Q: What does DFT-r2SCAN give for SrCaZn2F8 [I-4] (remark: signs depend on the cell's orientation)?
A: The electrons' part of the Pockels coefficient (r63) is 0.00 pm/V, the electrons' part of the Pockels coefficient (r41) is 0.00 pm/V, the electrons' part of the Pockels coefficient (r51) is 0.02 pm/V and the electrons' part of the Pockels coefficient (r13) is 0.02 pm/V.

Q: What does r2SCAN+rVV10 give for the Hf5Al3N(10-11)/SrAs(10-10) interface (remark: this method failed a lab check: work of separation)?
A: The work of separation is 1.96 J/m².

Q: What does r2SCAN with HSE06 band edges give for a N atom occupying an O lattice site (NO) in delta-strontium metasilicate (lattice site 2i, frac. coords [0.44, 0.69, 0.86])?
A: The unpaired electrons (charge +1) is 0.00, the unpaired electrons (charge 0) is 1 and the unpaired electrons (charge -1) is 0.00.

Q: What does DFT-r2SCAN give for CoGa2Se4 [I-4, no. 82] (600 K)?
A: The frequency below which heat is carried (50%) is 41 cm-1 and the frequency below which heat is carried (90%) is 82 cm-1.

Task: estimate the r2SCAN+rVV10 result for the (2-12) surface of Na6Mg(SO4)4 [P1] (remark: a learned potential puts a cut that couldn't be used 0.18 J/m² lower).
Answer: surface semilocal ionisation energy 7.13 eV and surface semilocal electron affinity 1.08 eV

Q: What does DFT-r2SCAN give for paired Al-on-B and B-on-Al antisites in Al2BLaRu2 [P4/mmm, no. 123] (charge: 0)?
A: The energy to exchange two nearby atoms is 2.66 eV.

Task: estimate the r2SCAN with HSE06 band edges result for InAlP2(110) with a ScB2 overlayer (remark: this method failed its lab check).
Answer: electron barrier 1.09 eV and hole barrier 1.14 eV

Q: What does r2SCAN+U give for the (101) surface of Cs7Cu7O12(O2)2 [P-1] (remark: perhaps lowered by a distortion)?
A: The surface energy is 0.22 J/m2.

Task: estimate the MACE-MPA-0 (machine-learned potential) result for PbTa2O6 [C2/m].
Answer: lowest optical phonon at the zone centre (negative if imaginary) 47.02 cm⁻¹

Experimentally, AgP2 (P21/c) has a formation enthalpy of -44.8 kJ/mol (298 K, relative to white phosphorus).
Q: What does DFT-r2SCAN give for silver diphosphide [P2_1/c, no. 14]?
A: The formation energy is -0.05 eV/atom.

Q: What does r2SCAN+U give for AlCrO6Ti [P4_2nm, no. 102]?
A: The quadrupole coupling size (Cr) is 22.9 MHz, the highest NQR line (Cr) is 11.4 MHz, the field gradient Vzz (Ti) is 2.41 ×10²¹ V/m², the field gradient's asymmetry (Ti) is 0.32, the quadrupole coupling size (Ti) is 14.4 MHz and the highest NQR line (Ti) is 3.06 MHz.

Task: estimate the DFT-r2SCAN result for H6PtRa [R-3m, no. 166].
Answer: field gradient Vzz (Ra) 8.33 ×10²¹ V/m², field gradient's asymmetry (Ra) 0.00, field gradient Vzz (H) 1.30 ×10²¹ V/m², field gradient's asymmetry (H) 0.13, quadrupole coupling size (H) 0.090 MHz and highest NQR line (H) 0.071 MHz

Q: What does r2SCAN+rVV10 with HSE06 band edges give for Cu3Au(111) on LaAlO3(10−10) (rhombohedral perovskite structure)?
A: The electron barrier is 2.04 eV.

Task: estimate the DD-PBE0 result for Br6CdCrK [P312, no. 149] (biaxially strained by +0.5% in the (0001) plane).
Answer: magnetic moment 0.33 μB/atom

Task: estimate the DFT-HSE06 result for As2In6P4SbSn [C2, no. 5] (well-separated dopants) (remark: doubtful: it includes the strain energy of another functional's geometry).
Answer: interaction energy of the pair (negative for attraction) 0.041 eV

Task: estimate the r2SCAN with HSE06 band edges result for the Al vacancy (VAl) in Al7N8Y [Cm, no. 8] (Wyckoff site 4b, x = 0.35, y = 0.25, z = 0.18, growth conditions minimizing the defect formation energy) (remark: further charges may be stable).
Answer: formation energy with Fermi level in mid gap 5.24 eV